Computed values

We ran optB86b-vdW on La$_{4}$Cu$_{6}$MnS$_{10}$ in P-1 and found that its m$_{spin}$(Mn) is 4.13 μ_B. When Heusler Ru$_{2}$MnGa in Fm-3m is calculated with OFR2, the m$_{spin}$(Mn) is 2.49 μ_B. We ran RPBE on Cs2KMnF6 in Fm-3m and found that its m$_{spin}$(Mn) is 3.22 μ_B.